DFT results

| Compound | Symmetry | Functional | Remark | Result |
|---|---|---|---|---|
| YSc2Hf | R3m | r²SCAN | - | electronic density of states N(EF) with SO coupling 0.84 per eV per atom; cohesion energy calculated with SO coupling 4.43 eV per atom |
| Hg4Zn2S3Se3 | P3m1 | Stillinger-Weber (force field) | without LO-TO splitting | maximum zone-center phonon frequency (no LO-TO splitting) 415 cm^-1 |
| Au₂Na₂Se₃S | Amm2, #38 | WC | - | theoretical minimum direct energy gap 0.786 eV |
| Ti₆NSe₂ | C2/m, #12 | r²SCAN | - | L* value 79; color coordinate a* 0.00; CIE 1976 b* coordinate 3; C*ab 3 |